DFT results

Calculations on amorphous Hf–La–Zr–Al–O–N (17.6 at.% Hf, 7.6 at.% La, 6.1 at.% Zr, 4.7 at.% Al, 60.1 at.% O and 3.8 at.% N) with r2SCAN+rVV10 (remark: a learned potential made the glass; this method failed its lab check; its conductivities tend to be low) yield an Allen-Feldman thermal conductivity at 100 K of 0.381 W m⁻¹ K⁻¹, an Allen-Feldman thermal conductivity at 150 K of 0.526 W m⁻¹ K⁻¹, an Allen-Feldman thermal conductivity at 200 K of 0.635 W m⁻¹ K⁻¹, an Allen-Feldman thermal conductivity at 250 K of 0.714 W m⁻¹ K⁻¹, an Allen-Feldman thermal conductivity at 400 K of 0.841 W m⁻¹ K⁻¹ and an Allen-Feldman thermal conductivity at 500 K of 0.880 W m⁻¹ K⁻¹.

With EAM (force field), we obtain for TiMo2W3PtAl (space group P1) a B0 of 256 GPa.

Calculations on LuNi4Sn (space group Cmmm) with HSE12 yield a theoretical band gap of 0.00 eV.

With DFT-r2SCAN, we obtain for Zr3InN (space group Cmcm) an a-axis plasma energy of 5.0 eV, a ħω_p,b of 2.1 eV and a ħω_p,c of 2.9 eV.

Calculations on NiPtS2 (space group Pmc21) with r2SCAN+rVV10 yield a formation energy per atom of -0.48 eV atom⁻¹.

With r2SCAN+rVV10, we obtain for amorphous 55.8Bi2O3–21.2Al2O3–23ZnO (mol%) (remark: a learned potential made the glass; this method failed its lab check; its conductivities tend to be low) an Allen-Feldman thermal conductivity at 100 K of 0.281 W m⁻¹ K⁻¹, an Allen-Feldman thermal conductivity at 150 K of 0.372 W m⁻¹ K⁻¹, an Allen-Feldman thermal conductivity at 200 K of 0.437 W m⁻¹ K⁻¹, an Allen-Feldman thermal conductivity at 250 K of 0.482 W m⁻¹ K⁻¹, an Allen-Feldman thermal conductivity at 400 K of 0.551 W m⁻¹ K⁻¹ and an Allen-Feldman thermal conductivity at 500 K of 0.572 W m⁻¹ K⁻¹.

Calculations on Sr2NiCuSb2 (space group P-6m2) with r2SCAN+rVV10 yield a shortest Cu–Sb bond length of 2.53 Å, a shortest Ni–Sb bond length of 2.53 Å and a shortest Sr–Ni bond length of 3.39 Å.

With DFT-r2SCAN, we obtain for PbCu3V2O8Cl2 (space group Ibam) (at 300 K) a third-order anharmonic force in classically sampled thermal configurations as a percent of the harmonic force of 16, a percent 4-phonon contribution to τ⁻¹ of heat-carrying phonons of 17 and a percent of lattice heat conduction due to interband phonon tunneling of 32.